DFT results

orthorhombic ZnSe₂O₅ in Pbcn, point defect v(O), site 8d at 0.2 0.21 0.16; r2SCAN with HSE06 band edges (remark: further charges may be stable); no-phonon line energy for electron trapping by the defect in charge state +1 2.67 eV; Franck–Condon relaxation energy on electron trapping by the +1 charge state 0.76 eV; average phonon energy for electron capture in charge state +1 67 meV; lower bound on the Huang–Rhys factor S for electron capture in charge state +1 11.5; classical NMP barrier (e⁻ capture, initial charge state +1) 1.19 eV; luminescence band maximum for radiative capture of an electron by the defect with charge +1 1.91 eV